With HSE06 with r²SCAN's spin-orbit shift, we obtain for a MoSeTe/PdS₂ heterobilayer a calculated band gap of PdS₂ of 2.21 eV and a calculated band gap of MoSeTe of 1.59 eV. With HSE06 with r²SCAN's spin-orbit shift, we obtain for a PtTe₂/MoₓW₁₋ₓSe₂ (x = 0.25) heterobilayer a calculated band gap of Mo₀.₂₅W₀.₇₅Se₂ of 1.74 eV and a calculated band gap of PtTe₂ of 0.646 eV. Calculations on a HfSeS/PtSeTe heterobilayer with HSE06 with r²SCAN's spin-orbit shift (remark: unreliable, as it has next to no gap) yield a calculated band gap of PtSeTe of 1.13 eV and a calculated band gap of HfSeS of 1.41 eV. With HSE06 with r²SCAN's spin-orbit shift, we obtain for MoTe2 on InSe a calculated band gap of InSe of 2.388 eV and a calculated band gap of MoTe₂ of 1.367 eV. With HSE06 with r²SCAN's spin-orbit shift, we obtain for a ZnPS₃/PtSSe heterobilayer a calculated band gap of PtSSe of 2.111 eV and a calculated band gap of ZnPS₃ of 3.430 eV. Calculations on an arsenene/PbI₂ heterobilayer with HSE06 with r²SCAN's spin-orbit shift yield a calculated band gap of PbI₂ of 2.54 eV and a calculated band gap of arsenene of 2.12 eV.